First-principles data

ZnNiO2 in R-3m; r2SCAN+U; formation energy relative to the convex hull 61 meV atom⁻¹; density 6.86 g/cm3
triclinic MnCr₂VO₆ in #1; r2SCAN+U; formation energy relative to the convex hull 55 meV atom⁻¹; density 5.04 g/cm3
orthorhombic ordered Hg₀.₅Cd₀.₅S in #31; r2SCAN+rVV10; formation energy relative to the convex hull 25 meV atom⁻¹; atomisation energy per atom 2.55 eV per atom; density 6.18 g/cm3; energy of formation including the spin-orbit interaction -0.494 eV per atom
monoclinic Li₄BeBr₆ in #9; r2SCAN+rVV10; formation energy relative to the convex hull 16 meV atom⁻¹; atomisation energy per atom 3.31 eV per atom; density 3.24 g/cm3
PbSbO2I in Cmcm; r²SCAN; formation energy relative to the convex hull 0.0 meV atom⁻¹; atomisation energy per atom 3.69 eV per atom; density 7.29 g/cm3; energy of formation including the spin-orbit interaction -1.151 eV per atom
triclinic SrHf₇O₁₅ in #1; r²SCAN; formation energy relative to the convex hull 79 meV atom⁻¹; atomisation energy per atom 7.56 eV per atom; density 9.49 g/cm3; energy of formation including the spin-orbit interaction -3.685 eV per atom
monoclinic Tl₃Ba₂NpS₆ in #12; r2SCAN+rVV10; formation energy relative to the convex hull 54 meV atom⁻¹; atomisation energy per atom 4.34 eV per atom; density 6.15 g/cm3; energy of formation including the spin-orbit interaction -1.407 eV per atom
Pb3SI3Br in P21/m; r2SCAN+rVV10; formation energy relative to the convex hull 0.0 meV atom⁻¹; atomisation energy per atom 3.06 eV per atom; density 6.64 g/cm3; energy of formation including the spin-orbit interaction -0.691 eV per atom